{"compound": "Fe3OF5", "space_group": "No. 65", "method": "r2SCAN+U", "per-atom electron population of the occupied Fe(3d) states": 6.0, "band center ε_3d − E_VBM of occupied Fe states [eV]": -4.69, "per-atom electron population of the occupied O(2p) states": 5.2, "band center ε_2p − E_VBM of occupied O states [eV]": -3.95, "per-atom electron population of the occupied F(2p) states": 5.7, "band center ε_2p − E_VBM of occupied F states [eV]": -5.79}